According to PBEsol, BaPbNCl [Pmm2] (at 6 GPa) has an average volume per atom of 23.2 A^3/atom. At the r2SCAN+rVV10 level, Br5Cs2IZr [No. 107] shows an average volume per atom of 36.5 A^3/atom. At the r2SCAN+U level, K3V2O6 [I4/mmm] shows an average volume per atom of 14.1 A^3/atom. At the r2SCAN level, Sr2HCl2F [P-4m2] shows an average volume per atom of 19.7 A^3/atom. According to r2SCAN, Ca2FeCuO4 [Cmmm] has an average volume per atom of 12.0 A^3/atom. According to r2SCAN, a disordered solid solution of Cu2Mg0.5Mn0.5SiSe4 [No. 31] has an average volume per atom of 21.8 A^3/atom. At the r2SCAN+rVV10 level, AlBa2BiSe5 [No. 36] shows an average volume per atom of 29.6 A^3/atom. At the r2SCAN level, HfO6SrTi2 [No. 123] (under 6 GPa) shows an average volume per atom of 11.2 A^3/atom.